Q: What does LDA+SOC give for CsKCa2Bi2 (space group No. 99)?
A: The volume of the conventional unit cell is 238.5 Å³ and the number of formula units Z is 1.